Computed values

Ga3NbTi2 (Cmmm) was studied in r2SCAN, where its compression modulus equals 139 GPa. Within MACE-MPA-0 (machine-learned potential), CaMgSi2Al (I-4m2) is found to have a compression modulus of 58 GPa. ZrZnSr2Se5 (Cmc21) was studied in r2SCAN+rVV10, where its compression modulus equals 48 GPa. hcp Ir (P63/mmc) was studied in r2SCAN, where its compression modulus equals 376 GPa. In experiments on Ir (fcc, Fm-3m), the bulk modulus is 355 GPa (300 K). La5AuGa4 (P4/mmm) was studied in r2SCAN, where its compression modulus equals 58 GPa. Within r2SCAN, ZnMoHf2 (P4/mmm) is found to have a compression modulus of 144 GPa. Within r2SCAN, NiBaAs (P213) is found to have a compression modulus of 67 GPa. Within MACE-MPA-0 (machine-learned potential), Ga3Ni12Ru (P4/mmm) is found to have a compression modulus of 184 GPa.